Calculated properties

| compound | symmetry | method | remark | result |
|---|---|---|---|---|
| Hg3Zn3OTe5 | P3m1 | MACE-MPA-0+D3(BJ) (machine-learned potential) | - | unit-cell volume (Z = 1) 351.1 Å³ |
| Ba2IrPtIn4 | Amm2 | PET-OMat-S (machine-learned potential) | - | unit cell volume (Z = 2) 440.5 Å³ |
| Hf3WO8 | #38 | PET-OMat-S (machine-learned potential) | - | conventional cell volume (Z = 2) 264.2 Å³; volume per atom 11.01 Å³ |
| Nb3Sb | #223 | DFT-r2SCAN | - | unit cell volume (8 atoms) 147.3 Å³; volume per atom 18.41 Å³ |
| B1 potassium hydride | - | DFT-PBE | - | unit cell volume (Z = 4) 181.7 Å³ |
| Sc8Ni2Ir | #12 | DFT-r2SCAN | - | unit cell volume (22 atoms) 433.2 Å³ |
| Mn2ScMoO6 | #146 | DFT-r2SCAN | - | conventional cell volume (hexagonal axes, Z = 3) 339.6 Å³ |
| CoNiPt6Si8 | #8 | PET-OMat-S (machine-learned potential) | - | volume of the unit cell 462.6 Å³; number of atoms in the cell 32 |
| ZrSSe | P2/m | rVV10 | - | cell volume V 147.8 Å³; number of formula units Z 2 |
| gold (Au) | - | EAM (force field) | - | volume of the unit cell (4 atoms) 67.92 Å³ |
| LaBiCu2O2Te2 | #99 | DFT-r2SCAN | - | volume of the unit cell (Z = 1) 160.4 Å³ |
| BaRh | #194 | DFT-PBE | - | unit cell volume (4 atoms) 121.9 Å³ |
| Ca3Pd6Ga2 | #229 | DFT-r2SCAN | - | cell volume V (Z = 4) 859.3 Å³ |
| CdHg3S2SeTe | #38 | DFT-PBEsol | - | cell volume (16 atoms) 454.3 Å³; volume per atom 28.39 Å³ |
| La2Au6Al | P-3m1 | DFT-PBEsol | - | unit cell volume 188.5 Å³; number of atoms in the cell 9; volume per atom 20.94 Å³ |
| YSeCl | #59 | rVV10 | - | conventional cell volume (Z = 2) 173.3 Å³ |
| LiLa2RuO6 | #14 | DFT-r2SCAN | not the ground state | conventional cell volume 245.7 Å³; number of atoms in the cell 20 |
| SnCdS2 | #166 | MACE-MPA-0 (machine-learned potential) | - | unit cell volume (hexagonal axes, 12 atoms) 275.4 Å³ |
| perovskite strontium metagermanate | - | MACE-MPA-0 (machine-learned potential) | - | unit cell volume 57.24 Å³; number of formula units Z 1 |
| SeO2 | P42/mnm | PET-MAD-S 1.6 (machine-learned potential) | - | cell volume V (6 atoms) 70.50 Å³ |
| HfVSi4 | #38 | PET-OMat-S (machine-learned potential) | - | unit cell volume (12 atoms) 177.2 Å³; volume per atom 14.77 Å³ |
| PbSc2B2S7 | #155 | DFT-PBE | - | cell volume V (hexagonal axes) 1087 Å³; number of formula units Z 3; volume per atom 30.19 Å³ |
| Tl2Ga3Al3Te10 | #155 | DFT-r2SCAN | - | cell volume V (hexagonal axes, 108 atoms) 3646 Å³; volume per atom 33.76 Å³ |
| CaYSi2 | #59 | r2SCAN+rVV10 | - | cell volume (8 atoms) 179.1 Å³; volume per atom 22.39 Å³ |